Computed values

| Compound | Symmetry | System | Method | Result |
|---|---|---|---|---|
| VS<sub>2</sub> | P6<sub>3</sub>/mmc | layer: kind 2 of 2 | r²SCAN+rVV10 | net magnetic moment of the monolayer 1 μB per formula unit; layer height h from lowest to highest nucleus 2.96 Å; layer strain upon isolation from the bulk -1.0 %; repeat distance per layer in the bulk 5.90 Å; closest interlayer contact distance 3.51 Å |
| CrTeSe4 | P2/m | - | r²SCAN+rVV10 | net magnetic moment of the monolayer 2.1 μB per formula unit; layer height h from lowest to highest nucleus 3.10 Å; repeat distance per layer in the bulk 5.85 Å; closest interlayer contact distance 3.46 Å |